Calculated properties

r2SCAN+U gives Fe7Ti3O15 [Cc] a volume of the conventional unit cell (100 atoms) of 1040 Å³.

DFT-PBEsol gives CsKLu2P2O [I4mm] a volume of the conventional unit cell (14 atoms) of 355.0 Å³.

MACE-MPA-0 (machine-learned potential) predicts that Zn4Cu [I4/mmm] has a volume of the conventional unit cell of 140.3 Å³ and a number of atoms in the cell of 10.

DFT-HSE06 gives Ga2AlAsSe3 [Cm] a volume of the conventional unit cell of 346.7 Å³ and a number of formula units Z of 2.

DFT-r2SCAN gives Au3Ag4Cu2In3 [P3m1] a volume of the conventional unit cell of 215.2 Å³, a number of formula units Z of 1 and a volume per atom of 17.93 Å³.

PBE+D2 predicts that GaAlN2 [P3m1] has a volume of the conventional unit cell of 44.46 Å³ and a number of atoms in the cell of 4.

DFT-r2SCAN predicts that Sr2Ca3O5 [Immm] has a volume of the conventional unit cell of 302.6 Å³ and a number of atoms in the cell of 20.

DFT-r2SCAN gives Zr2TiPd4As4 [Pm] a volume of the conventional unit cell of 194.0 Å³ and a number of atoms in the cell of 11.

DFT-PBEsol gives Au8In2SnPbSb4 [Cmmm] a volume of the conventional unit cell of 728.8 Å³ and a number of formula units Z of 2.

PET-OMAD-S (machine-learned potential) gives Ge2PN3 [P21] (remark: doubtful: it relaxed to a cell whose proportions differ from the given one's by over 8%) a volume of the conventional unit cell (Z = 2) of 144.9 Å³.

DFT-PBE gives HfCoGe [Pnma] a volume of the conventional unit cell of 183.2 Å³ and a number of formula units Z of 4.

GFN1-xTB (tight binding) gives Pt7Zn [Fm-3m] a volume of the conventional unit cell of 530.2 Å³ and a number of atoms in the cell of 32.

DFT-r2SCAN predicts that Pb5Sn2S5Se2 [R3m] has a volume of the conventional unit cell (hexagonal axes, 42 atoms) of 1127 Å³ and a volume per atom of 26.83 Å³.

rSCAN predicts that TiRuTe [F-43m] has a volume of the conventional unit cell (Z = 4) of 227.3 Å³ and a volume per atom of 18.94 Å³.

SevenNet-0 (machine-learned potential) gives NdIrSi3 [I4mm] a volume of the conventional unit cell (10 atoms) of 179.5 Å³.

DFT-PBEsol gives AlB2-type niobium diboride [P6/mmm] a volume of the conventional unit cell of 27.28 Å³ and a number of formula units Z of 1.

DFT-r2SCAN predicts that Lu2OCl4 [P42/n] has a volume of the conventional unit cell (Z = 4) of 625.5 Å³ and a volume per atom of 22.34 Å³.

DFT-r2SCAN gives MAX-phase Ti2GaN a volume of the conventional unit cell (Z = 2) of 103.7 Å³.

PBE+D3(BJ) gives Ga2Al2NAs3 [Cm] a volume of the conventional unit cell of 317.3 Å³, a number of atoms in the cell of 16 and a volume per atom of 19.83 Å³.

r2SCAN+rVV10 gives W3MoS8 [P-6m2] a volume of the conventional unit cell (12 atoms) of 217.3 Å³.

PET-OMat-S (machine-learned potential) predicts that CuAlSeTe [I212121] has a volume of the conventional unit cell of 400.4 Å³ and a number of atoms in the cell of 16.

DFT-r2SCAN gives Mg2AgO6Cl [R3] a volume of the conventional unit cell (hexagonal axes) of 384.3 Å³ and a number of atoms in the cell of 30.

DFT-r2SCAN gives La2Ir2In [P4/mbm] a volume of the conventional unit cell (Z = 2) of 238.1 Å³.

r2SCAN+U gives vanadium(III) fluoride (VF3) [Cmcm] a volume of the conventional unit cell of 710.4 Å³ and a number of formula units Z of 12.